Simulation summary

Compound, Symmetry, Theory, Computed E_gap [eV], measured
tetragonal BaAl₂S₄ (barium thioaluminate), I422, r2SCAN, 4.2, "BaAl2S4 (cubic, Pa-3): band gap 4.1 eV"